Computed values

Calculations on Y2Zn2In [P4/mbm] with r²SCAN yield a unit cell volume (Z = 2) of 226.8 Å³.
Calculations on MnSnSbAsO₈ [Cm, no. 8] with PBE yield a unit cell volume of 339.3 Å³ and a number of atoms in the cell of 24.